Calculated properties

crystal; space group; theory; states at the Fermi level [per eV per atom]
Bi2F8Rb; C2/m, No. 12; r2SCAN; 0.23
Sc4Se8Y3; C2/m, No. 12; r2SCAN; 0.47